Computed values

When Mn2Ni (I4_1/amd) is calculated with r²SCAN, the shear modulus is 68.7 GPa, the Young's modulus is 173 GPa, the Poisson ratio is 0.26, the density is 7.39 g/cm³, the hydrostatic bulk modulus is 121 GPa and the universal anisotropy index is 2.1. We ran HSE06 + spin-orbit coupling on the Ge/Ge0.3125Si0.6875 interface grown on Ge(001) and found that its electron barrier from the first layer into the second is -0.518 eV, its hole barrier from the first layer into the second is 0.371 eV, its calculated first layer's gap is 0.716 eV and its calculated second layer's gap is 0.568 eV. When LiHg2AlSe4 (I-4) is calculated with r²SCAN, the lattice constant a is 5.906 Å, the lattice constant c is 11.91 Å, the density is 6.003 g/cm³ and the mean distance to the nearest neighbour is 2.485 Å. We ran r²SCAN on InAl5 (C2/m) and found that its absorption of a small sphere in water (400 to 700 nm) is 2.3 μm²/μm³ and its absorption of a small sphere in water (700 to 1350 nm) is 0.74 μm²/μm³.